t-Se by r2SCAN → conventional cell volume (3 atoms) 87.81 Å³, volume per atom 29.27 Å³
YFeOs (P4122) by r2SCAN → unit cell volume (Z = 4) 208.4 Å³
PbGe2Br6 (C2/m) by r2SCAN → unit-cell volume (18 atoms) 845.8 Å³
RbMnZnAs2 (Pnma) by r2SCAN → unit-cell volume 467.8 Å³, number of formula units Z 4
Sr2InTaO6 (C2/m) by OFR2 → unit cell volume 268.0 Å³, number of formula units Z 2
NaAlSiO4 (I-4) by PBEsol → cell volume (14 atoms) 188.4 Å³, volume per atom 13.46 Å³
MgAlSiN3 (P21) by HSE06 → unit cell volume 126.0 Å³, number of atoms in the cell 12
SrWF6 (C2) by vdW-DF2 → volume of the conventional unit cell (16 atoms) 281.6 Å³
La2ThO3I3 (C2/m) by r2SCAN+rVV10 → conventional cell volume 922.7 Å³, number of formula units Z 4, volume per atom 25.63 Å³
Cs2BeSiS4 (Fddd) by PBE → volume of the conventional unit cell (Z = 8) 1925 Å³
CaBe2Ge2 (P4/nmm) by SevenNet-0 (machine-learned potential) → volume of the unit cell (10 atoms) 161.3 Å³, volume per atom 16.13 Å³
Ta2WSi6 (C222) by MACE-MPA-0 (machine-learned potential) → cell volume 253.1 Å³, number of formula units Z 2, volume per atom 14.06 Å³